First-principles data

Formula & Symmetry & System & Theory & Remark & Result \\
\hline
Cu2HgSnTe2Se2 & #5 & positive charge carriers (holes) & r2SCAN + spin-orbit coupling & The undoped crystal's own electrons and holes change the coefficient by 10 μV/K or more up to 10¹⁹ per cm³ at 300 K, up to 10²⁰ at 600 K and up to 10²⁰ at 900 K, and the second set's often at heavier doping and lower temperature too. Those values, of which some even have their sign reversed, hang on the overlap, and on giving electrons and holes the same relaxation time. r2SCAN can close a real gap. HSE06 gives these bands a gap of 0.27 eV & thermoelectric power at room temperature and a carrier density of 1e+18 cm⁻³ -62 μV K⁻¹; thermoelectric power at room temperature and a carrier density of 1e+19 cm⁻³ -11 μV K⁻¹; thermoelectric power at room temperature and a carrier density of 1e+20 cm⁻³ 105 μV K⁻¹; thermoelectric power at room temperature and a carrier density of 1e+21 cm⁻³ 49 μV K⁻¹ \\
Y$_{4}$C$_{7}$ & No. 14 & negative charge carriers (e⁻) & r2SCAN + spin-orbit coupling & The undoped crystal's own electrons and holes change the coefficient by 10 μV/K or more up to 10¹⁹ per cm³ at 900 K, and the second set's often at heavier doping and lower temperature too. Those values hang on the gap, and on giving electrons and holes the same relaxation time. r2SCAN usually makes a gap too narrow. HSE06 gives these bands a gap of 1.19 eV & thermoelectric power at room temperature and a carrier density of 1e+18 cm⁻³ -582 μV K⁻¹; thermoelectric power at room temperature and a carrier density of 1e+19 cm⁻³ -385 μV K⁻¹; thermoelectric power at room temperature and a carrier density of 1e+20 cm⁻³ -203 μV K⁻¹; thermoelectric power at room temperature and a carrier density of 1e+21 cm⁻³ -62 μV K⁻¹ \\
fluorite-type HgF$_{2}$ & - & negative charge carriers (e⁻) & HSE06 + spin-orbit coupling & - & thermoelectric power at room temperature and a carrier density of 1e+18 cm⁻³ -357 μV K⁻¹; thermoelectric power at room temperature and a carrier density of 1e+19 cm⁻³ -172 μV K⁻¹; thermoelectric power at room temperature and a carrier density of 1e+20 cm⁻³ -49 μV K⁻¹ \\
TiSi2-type RuAl$_{2}$ & - & holes in the valence band & r2SCAN + spin-orbit coupling & The undoped crystal's own electrons and holes change the coefficient by 10 μV/K or more up to 10¹⁸ per cm³ at 300 K, up to 10¹⁹ at 600 K and up to 10¹⁹ at 900 K, and the second set's often at heavier doping and lower temperature too. Those values hang on the gap, and on giving electrons and holes the same relaxation time. HSE06 gives these bands a gap of 0.58 eV & thermoelectric power at room temperature and a carrier density of 1e+18 cm⁻³ 253 μV K⁻¹; thermoelectric power at room temperature and a carrier density of 1e+19 cm⁻³ 141 μV K⁻¹; thermoelectric power at room temperature and a carrier density of 1e+20 cm⁻³ 39 μV K⁻¹ \\
HgCdTe2 & Cm & electrons & HSE06 + spin-orbit coupling & - & thermoelectric power at room temperature and a carrier density of 1e+18 cm⁻³ -128 μV K⁻¹; thermoelectric power at room temperature and a carrier density of 1e+19 cm⁻³ -42 μV K⁻¹ \\
AuN2Te & P-1, #2 & n-type carriers & r2SCAN + spin-orbit coupling & The undoped crystal's own electrons and holes change the coefficient by 10 μV/K or more up to 10¹⁸ per cm³ at 600 K and up to 10¹⁹ at 900 K, and the second set's often at heavier doping and lower temperature too. Those values hang on the gap, and on giving electrons and holes the same relaxation time. r2SCAN usually makes a gap too narrow. HSE06 gives these bands a gap of 1.13 eV & thermoelectric power at room temperature and a carrier density of 1e+18 cm⁻³ -626 μV K⁻¹; thermoelectric power at room temperature and a carrier density of 1e+19 cm⁻³ -428 μV K⁻¹; thermoelectric power at room temperature and a carrier density of 1e+20 cm⁻³ -234 μV K⁻¹; thermoelectric power at room temperature and a carrier density of 1e+21 cm⁻³ -71 μV K⁻¹ \\
Ba$_{2}$MgSi$_{2}$O$_{7}$ & No. 15 & holes in the valence band & r2SCAN + spin-orbit coupling & - & thermoelectric power at room temperature and a carrier density of 1e+18 cm⁻³ 698 μV K⁻¹; thermoelectric power at room temperature and a carrier density of 1e+19 cm⁻³ 500 μV K⁻¹; thermoelectric power at room temperature and a carrier density of 1e+20 cm⁻³ 304 μV K⁻¹; thermoelectric power at room temperature and a carrier density of 1e+21 cm⁻³ 123 μV K⁻¹ \\
Sr2Pb & Pnma & electrons & r2SCAN + spin-orbit coupling & The undoped crystal's own electrons and holes change the coefficient by 10 μV/K or more up to 10¹⁸ per cm³ at 600 K and up to 10¹⁹ at 900 K, and the second set's often at heavier doping and lower temperature too. Those values hang on the gap, and on giving electrons and holes the same relaxation time. r2SCAN usually makes a gap too narrow. HSE06 gives these bands a gap of 0.12 eV & thermoelectric power at room temperature and a carrier density of 1e+18 cm⁻³ -252 μV K⁻¹; thermoelectric power at room temperature and a carrier density of 1e+19 cm⁻³ -151 μV K⁻¹; thermoelectric power at room temperature and a carrier density of 1e+20 cm⁻³ -75 μV K⁻¹; thermoelectric power at room temperature and a carrier density of 1e+21 cm⁻³ -36 μV K⁻¹ \\
Ag$_{2}$AuAlF$_{6}$ & No. 12 & negative charge carriers (e⁻) & r2SCAN + spin-orbit coupling & - & thermoelectric power at room temperature and a carrier density of 1e+18 cm⁻³ -536 μV K⁻¹; thermoelectric power at room temperature and a carrier density of 1e+19 cm⁻³ -340 μV K⁻¹; thermoelectric power at room temperature and a carrier density of 1e+20 cm⁻³ -158 μV K⁻¹; thermoelectric power at room temperature and a carrier density of 1e+21 cm⁻³ -46 μV K⁻¹ \\
InS & No. 139 & holes in the valence band & HSE06 + spin-orbit coupling & - & thermoelectric power at room temperature and a carrier density of 1e+18 cm⁻³ 449 μV K⁻¹; thermoelectric power at room temperature and a carrier density of 1e+19 cm⁻³ 256 μV K⁻¹; thermoelectric power at room temperature and a carrier density of 1e+20 cm⁻³ 97 μV K⁻¹; thermoelectric power at room temperature and a carrier density of 1e+21 cm⁻³ 35 μV K⁻¹ \\
NaZnF$_{3}$ & No. 62 & negative charge carriers (e⁻) & r2SCAN + spin-orbit coupling & - & thermoelectric power at room temperature and a carrier density of 1e+18 cm⁻³ -404 μV K⁻¹; thermoelectric power at room temperature and a carrier density of 1e+19 cm⁻³ -214 μV K⁻¹; thermoelectric power at room temperature and a carrier density of 1e+20 cm⁻³ -68 μV K⁻¹ \\
TlSe-type TlInSe$_{2}$ & - & negative charge carriers (e⁻) & HSE06 + spin-orbit coupling & - & thermoelectric power at room temperature and a carrier density of 1e+18 cm⁻³ -383 μV K⁻¹; thermoelectric power at room temperature and a carrier density of 1e+19 cm⁻³ -196 μV K⁻¹; thermoelectric power at room temperature and a carrier density of 1e+20 cm⁻³ -68 μV K⁻¹ \\
SrLa2O4 & Cmcm & holes & r2SCAN + spin-orbit coupling & - & thermoelectric power at room temperature and a carrier density of 1e+18 cm⁻³ 735 μV K⁻¹; thermoelectric power at room temperature and a carrier density of 1e+19 cm⁻³ 537 μV K⁻¹; thermoelectric power at room temperature and a carrier density of 1e+20 cm⁻³ 340 μV K⁻¹; thermoelectric power at room temperature and a carrier density of 1e+21 cm⁻³ 150 μV K⁻¹ \\
RhAsS4 & C2/m & electrons & HSE06 + spin-orbit coupling & - & thermoelectric power at room temperature and a carrier density of 1e+18 cm⁻³ -473 μV K⁻¹; thermoelectric power at room temperature and a carrier density of 1e+19 cm⁻³ -280 μV K⁻¹; thermoelectric power at room temperature and a carrier density of 1e+20 cm⁻³ -132 μV K⁻¹; thermoelectric power at room temperature and a carrier density of 1e+21 cm⁻³ -92 μV K⁻¹ \\
Ti$_{3}$O$_{3}$N$_{2}$ & No. 63 & negative charge carriers (e⁻) & HSE06 + spin-orbit coupling & - & thermoelectric power at room temperature and a carrier density of 1e+18 cm⁻³ -561 μV K⁻¹; thermoelectric power at room temperature and a carrier density of 1e+19 cm⁻³ -364 μV K⁻¹; thermoelectric power at room temperature and a carrier density of 1e+20 cm⁻³ -183 μV K⁻¹; thermoelectric power at room temperature and a carrier density of 1e+21 cm⁻³ -66 μV K⁻¹ \\
SrSnV2O8 & C2/c & electrons & r2SCAN + spin-orbit coupling & - & thermoelectric power at room temperature and a carrier density of 1e+18 cm⁻³ -714 μV K⁻¹; thermoelectric power at room temperature and a carrier density of 1e+19 cm⁻³ -516 μV K⁻¹; thermoelectric power at room temperature and a carrier density of 1e+20 cm⁻³ -319 μV K⁻¹; thermoelectric power at room temperature and a carrier density of 1e+21 cm⁻³ -132 μV K⁻¹ \\
Al$_{2}$SiTe & No. 122 & negative charge carriers (e⁻) & HSE06 + spin-orbit coupling & - & thermoelectric power at room temperature and a carrier density of 1e+18 cm⁻³ -483 μV K⁻¹; thermoelectric power at room temperature and a carrier density of 1e+19 cm⁻³ -288 μV K⁻¹; thermoelectric power at room temperature and a carrier density of 1e+20 cm⁻³ -119 μV K⁻¹; thermoelectric power at room temperature and a carrier density of 1e+21 cm⁻³ -33 μV K⁻¹ \\
shcherbinaite (V$_{2}$O$_{5}$) & - & holes in the valence band & HSE06 + spin-orbit coupling & - & thermoelectric power at room temperature and a carrier density of 1e+18 cm⁻³ 694 μV K⁻¹; thermoelectric power at room temperature and a carrier density of 1e+19 cm⁻³ 496 μV K⁻¹; thermoelectric power at room temperature and a carrier density of 1e+20 cm⁻³ 300 μV K⁻¹; thermoelectric power at room temperature and a carrier density of 1e+21 cm⁻³ 124 μV K⁻¹ \\
AgAlS$_{2}$ & No. 156 & holes in the valence band & r2SCAN + spin-orbit coupling & - & thermoelectric power at room temperature and a carrier density of 1e+18 cm⁻³ 657 μV K⁻¹; thermoelectric power at room temperature and a carrier density of 1e+19 cm⁻³ 460 μV K⁻¹; thermoelectric power at room temperature and a carrier density of 1e+20 cm⁻³ 267 μV K⁻¹; thermoelectric power at room temperature and a carrier density of 1e+21 cm⁻³ 107 μV K⁻¹ \\
α-samarium metaborate & - & holes in the valence band & HSE06 hybrid DFT & - & thermoelectric power at room temperature and a carrier density of 1e+18 cm⁻³ 643 μV K⁻¹; thermoelectric power at room temperature and a carrier density of 1e+19 cm⁻³ 445 μV K⁻¹; thermoelectric power at room temperature and a carrier density of 1e+20 cm⁻³ 251 μV K⁻¹; thermoelectric power at room temperature and a carrier density of 1e+21 cm⁻³ 94 μV K⁻¹ \\
Sn$_{3}$Se$_{2}$S$_{2}$ & No. 12 & negative charge carriers (e⁻) & r2SCAN + spin-orbit coupling & The undoped crystal's own electrons and holes change the coefficient by 10 μV/K or more up to 10¹⁸ per cm³ at 600 K and up to 10¹⁹ at 900 K, and the second set's often at heavier doping and lower temperature too. Those values hang on the gap, and on giving electrons and holes the same relaxation time. r2SCAN usually makes a gap too narrow. HSE06 gives these bands a gap of 0.94 eV & thermoelectric power at room temperature and a carrier density of 1e+18 cm⁻³ -419 μV K⁻¹; thermoelectric power at room temperature and a carrier density of 1e+19 cm⁻³ -226 μV K⁻¹; thermoelectric power at room temperature and a carrier density of 1e+20 cm⁻³ -71 μV K⁻¹; thermoelectric power at room temperature and a carrier density of 1e+21 cm⁻³ -42 μV K⁻¹ \\
PbSO$_{4}$ & No. 62 & holes in the valence band & HSE06 + spin-orbit coupling & - & thermoelectric power at room temperature and a carrier density of 1e+18 cm⁻³ 585 μV K⁻¹; thermoelectric power at room temperature and a carrier density of 1e+19 cm⁻³ 388 μV K⁻¹; thermoelectric power at room temperature and a carrier density of 1e+20 cm⁻³ 204 μV K⁻¹; thermoelectric power at room temperature and a carrier density of 1e+21 cm⁻³ 93 μV K⁻¹ \\
Cu2CdSnTe2S2 & Fmm2 & electrons & r2SCAN + spin-orbit coupling & The undoped crystal's own electrons and holes change the coefficient by 10 μV/K or more up to 10¹⁸ per cm³ at 300 K, up to 10¹⁹ at 600 K and up to 10²⁰ at 900 K, and the second set's often at heavier doping and lower temperature too. Those values hang on the gap, and on giving electrons and holes the same relaxation time. r2SCAN usually makes a gap too narrow. HSE06 gives these bands a gap of 0.53 eV & thermoelectric power at room temperature and a carrier density of 1e+18 cm⁻³ -135 μV K⁻¹; thermoelectric power at room temperature and a carrier density of 1e+19 cm⁻³ -143 μV K⁻¹; thermoelectric power at room temperature and a carrier density of 1e+20 cm⁻³ -51 μV K⁻¹ \\
Y$_{2}$VO$_{4}$(PO$_{4}$) & No. 119 & negative charge carriers (e⁻) & r2SCAN + spin-orbit coupling & - & thermoelectric power at room temperature and a carrier density of 1e+18 cm⁻³ -576 μV K⁻¹; thermoelectric power at room temperature and a carrier density of 1e+19 cm⁻³ -379 μV K⁻¹; thermoelectric power at room temperature and a carrier density of 1e+20 cm⁻³ -191 μV K⁻¹; thermoelectric power at room temperature and a carrier density of 1e+21 cm⁻³ -57 μV K⁻¹ \\
Li2TeO4 & P4122 & holes & r2SCAN + spin-orbit coupling & The holes are so heavy that they may hop rather than move in bands, which the calculation assumes & thermoelectric power at room temperature and a carrier density of 1e+18 cm⁻³ 751 μV K⁻¹; thermoelectric power at room temperature and a carrier density of 1e+19 cm⁻³ 552 μV K⁻¹; thermoelectric power at room temperature and a carrier density of 1e+20 cm⁻³ 355 μV K⁻¹; thermoelectric power at room temperature and a carrier density of 1e+21 cm⁻³ 164 μV K⁻¹ \\
ordered CuIn$_{0.5}$Al$_{0.5}$Se$_{2}$ & No. 121 & negative charge carriers (e⁻) & HSE06 + spin-orbit coupling & - & thermoelectric power at room temperature and a carrier density of 1e+18 cm⁻³ -242 μV K⁻¹; thermoelectric power at room temperature and a carrier density of 1e+19 cm⁻³ -88 μV K⁻¹; thermoelectric power at room temperature and a carrier density of 1e+20 cm⁻³ -26 μV K⁻¹ \\
Zn$_{2}$Ge$_{3}$O$_{8}$ & No. 12 & holes in the valence band & HSE06 + spin-orbit coupling & - & thermoelectric power at room temperature and a carrier density of 1e+18 cm⁻³ 640 μV K⁻¹; thermoelectric power at room temperature and a carrier density of 1e+19 cm⁻³ 442 μV K⁻¹; thermoelectric power at room temperature and a carrier density of 1e+20 cm⁻³ 249 μV K⁻¹; thermoelectric power at room temperature and a carrier density of 1e+21 cm⁻³ 86 μV K⁻¹ \\
orthorhombic Sr2Ge & Pnma & holes & HSE06 + spin-orbit coupling & - & thermoelectric power at room temperature and a carrier density of 1e+18 cm⁻³ 504 μV K⁻¹; thermoelectric power at room temperature and a carrier density of 1e+19 cm⁻³ 307 μV K⁻¹; thermoelectric power at room temperature and a carrier density of 1e+20 cm⁻³ 131 μV K⁻¹; thermoelectric power at room temperature and a carrier density of 1e+21 cm⁻³ 37 μV K⁻¹ \\
Li3VO4·6H2O & R3 & holes & HSE06 + spin-orbit coupling & The holes are so heavy that they may hop rather than move in bands, which the calculation assumes & thermoelectric power at room temperature and a carrier density of 1e+18 cm⁻³ 833 μV K⁻¹; thermoelectric power at room temperature and a carrier density of 1e+19 cm⁻³ 635 μV K⁻¹; thermoelectric power at room temperature and a carrier density of 1e+20 cm⁻³ 436 μV K⁻¹; thermoelectric power at room temperature and a carrier density of 1e+21 cm⁻³ 238 μV K⁻¹ \\
LiBaSb & No. 194 & negative charge carriers (e⁻) & r2SCAN + spin-orbit coupling & The undoped crystal's own electrons and holes change the coefficient by 10 μV/K or more up to 10¹⁸ per cm³ at 900 K, and the second set's often at heavier doping and lower temperature too. Those values hang on the gap, and on giving electrons and holes the same relaxation time. r2SCAN usually makes a gap too narrow. HSE06 gives these bands a gap of 1.04 eV & thermoelectric power at room temperature and a carrier density of 1e+18 cm⁻³ -508 μV K⁻¹; thermoelectric power at room temperature and a carrier density of 1e+19 cm⁻³ -312 μV K⁻¹; thermoelectric power at room temperature and a carrier density of 1e+20 cm⁻³ -136 μV K⁻¹; thermoelectric power at room temperature and a carrier density of 1e+21 cm⁻³ -44 μV K⁻¹ \\
Sr$_{6}$P$_{3}$N & No. 148 & negative charge carriers (e⁻) & r2SCAN + spin-orbit coupling & - & thermoelectric power at room temperature and a carrier density of 1e+18 cm⁻³ -326 μV K⁻¹; thermoelectric power at room temperature and a carrier density of 1e+19 cm⁻³ -146 μV K⁻¹; thermoelectric power at room temperature and a carrier density of 1e+20 cm⁻³ -41 μV K⁻¹ \\
La$_{3}$Ga$_{5}$SnO$_{14}$ & No. 150 & holes in the valence band & HSE06 + spin-orbit coupling & - & thermoelectric power at room temperature and a carrier density of 1e+18 cm⁻³ 723 μV K⁻¹; thermoelectric power at room temperature and a carrier density of 1e+19 cm⁻³ 525 μV K⁻¹; thermoelectric power at room temperature and a carrier density of 1e+20 cm⁻³ 331 μV K⁻¹; thermoelectric power at room temperature and a carrier density of 1e+21 cm⁻³ 157 μV K⁻¹ \\